According to r²SCAN+rVV10, amorphous Y2O3 (remark: a learned potential made the glass) has a S_vib at T = 300 K of 2.60 k_B per atom and a zero-point energy per atom of 58.0 meV/atom.
At the r²SCAN+rVV10 level, amorphous In64Hf19Si17 oxide (remark: a learned potential made the glass) shows a S_vib at T = 300 K of 2.50 k_B per atom and a zero-point energy per atom of 69.4 meV/atom.